Calculated properties

amorphous (Al2O3)0.504(MgO)0.276(La2O3)0.122(SiO2)0.098 | a learned potential | density: 3.542 g/cm³ | number density: 78.403 atoms/nm³ | mean coordination of the cations: 4.766
amorphous Hf63Ta19Y12Si6 oxide | r²SCAN+rVV10 (remark: a learned potential made the glass) | density: 8.31 g/cm³
Ta2Mo2C3 (#12) | DFT-r2SCAN | density: 11.75 g/cm³ | energy above competing phases: 44 meV/atom | cohesive energy: 7.53 eV/atom | states at Fermi level: 0.39 per eV per atom
Sc2CuSe (#63) | DFT-r2SCAN | density: 5.05 g/cm³ | energy above competing phases: 19 meV/atom | cohesive energy: 4.65 eV/atom | states at Fermi level: 0.54 per eV per atom
Li24RuNb7O28 (#1) | DFT-r2SCAN | density: 3.90 g/cm³ | energy above competing phases: 120 meV/atom | cohesive energy: 5.19 eV/atom
TiWZn (#129) | DFT-r2SCAN | density: 10.49 g/cm³ | energy above competing phases: 135 meV/atom | cohesive energy: 4.77 eV/atom | states at Fermi level: 0.68 per eV per atom
Cu3ScO3 (#214) | DFT-r2SCAN | density: 4.62 g/cm³ | energy above competing phases: 207 meV/atom | cohesive energy: 4.96 eV/atom
FeIr3Al4 (#123) | DFT-r2SCAN | density: 11.91 g/cm³ | energy above competing phases: 26 meV/atom | cohesive energy: 5.89 eV/atom | states at Fermi level: 0.21 per eV per atom
Ni3AuCu2Bi2 (Amm2) | DFT-r2SCAN | density: 12.01 g/cm³ | mean distance to the nearest neighbour: 2.572 Å | lattice constant a: 4.166 Å | lattice constant b: 6.116 Å | lattice constant c: 9.962 Å | mean distance from the Bi site to its 12 nearest neighbours: 2.907 Å
amorphous (Nb2O5)0.418(TiO2)0.255(BaO)0.184(SiO2)0.142 | r²SCAN+rVV10 (remark: a learned potential made the glass) | density: 4.31 g/cm³
Hf3CuSi3 (C2/m) | DFT-r2SCAN | density: 10.07 g/cm³ | energy above competing phases: 9 meV/atom | cohesive energy: 6.05 eV/atom | states at Fermi level: 0.33 per eV per atom
Zn3BeS4 (#115) | DFT-r2SCAN | density: 3.80 g/cm³ | energy above competing phases: 26 meV/atom | cohesive energy: 3.52 eV/atom
Sc3BeB3S (#156) | DFT-r2SCAN | density: 3.46 g/cm³ | energy above competing phases: 115 meV/atom | cohesive energy: 5.65 eV/atom | states at Fermi level: 0.45 per eV per atom
TiWO5 (#85) | r²SCAN+U+rVV10 | density: 5.72 g/cm³ | energy above competing phases: 102 meV/atom
Sc7Ga2Te2 (#44) | DFT-r2SCAN | density: 4.70 g/cm³
Si3N4 (silicon nitride) (#74) | DFT-r2SCAN | density: 4.01 g/cm³ | energy above competing phases: 209 meV/atom | cohesive energy: 5.81 eV/atom [experiment: Si3N4 (α, P31c): cohesive energy 3993.2 kJ/mol, or 5.9124 eV per atom; Si3N4 (β, P63/m): density 3.2 g/cm³ (whisker)]